Computed values

Q: What does HSE06 hybrid DFT give for a gallium substitutional on molybdenum (GaMo) in scheelite-type BaMoO$_4$ (I4$_1$/a) (x_Ga = 25%) (remark: doubtful: the cell may not be fully relaxed)?
A: The computed largest gap near E$_F$ is 2.800 eV, the computed E$_{gap}$ (HOMO-LUMO) is 0.629 eV and the largest atomic spin magnetic moment is 0.734 Bohr magnetons.
Experiment gives undoped BaMoO4 (scheelite, I41/a) an optical gap of 4.5 eV (powder, ball-milled 5 h at 500 rpm, crystallite size 24 nm, UV-Vis absorption).

Q: What does r2SCAN meta-GGA give for Fe2RhPd3 (Cmmm)?
A: The real part of the dielectric function at 633 nm is -9.4 and the imaginary permittivity ε″ at 633 nm is 30.